MACE-MPA-0 (machine-learned potential) run on Zr4CdGa (I422), under uniaxial strain of -1% in the [110] direction finished: volume = 21.8 Å^3/atom
r²SCAN run on Y6Co2Au (Immm) finished: volume = 24.6 Å^3/atom
r²SCAN run on Cu2AuZn3 (Cmmm) finished: volume = 13.6 Å^3/atom
SevenNet-l3i5 (machine-learned potential) run on ScRhGe (P-62m), under uniaxial strain of +1.6% in the [11-20] direction finished: volume = 16.8 Å^3/atom